At the DFT (r2SCAN) level, TiHfAu (space group P-3m1, no. 164) shows a unit cell volume of 108.7 Å³ and a number of formula units Z of 2.
According to hybrid DFT (HSE06), CsK2OI (space group P4/mmm, no. 123) has a unit cell volume (Z = 1) of 171.0 Å³.
At the DFT (r2SCAN) level, AgCuZn2Au2Si2Te8 (space group P2, no. 3) shows a unit-cell volume (Z = 1) of 458.9 Å³.
According to DFT (r2SCAN), Sr3Al4Ge2 (space group P-62m, no. 189) has a unit-cell volume of 216.4 Å³ and a number of atoms in the cell of 9.